Formula  Symmetry  Functional  avg. Bader charge (Pr) [e]  avg. Bader charge (Cu) [e]  avg. Bader charge (Bi) [e]
intermetallic Pr₅CuBi₃  P6₃/mcm  r2SCAN+rVV10  1.18  -1.08  -1.60